Computed values

| Formula | Space group | Theory | Logarithmic average phonon frequency ω_log [meV] | London penetration depth λL in the clean limit [nm] | Superconducting gap anisotropy on the Fermi surface [%] | λ⟨ω²⟩ [meV²] |
|---|---|---|---|---|---|---|
| RuYB2 | Pnma, no. 62 | PBEsol | 27.7 | 129 | 49 | 1478 |